Simulation summary

DFT-r2SCAN gives SnSi4C (space group Cm) a lattice constant a of 10.28 Å, a lattice constant b of 3.697 Å and a lattice constant c of 12.43 Å.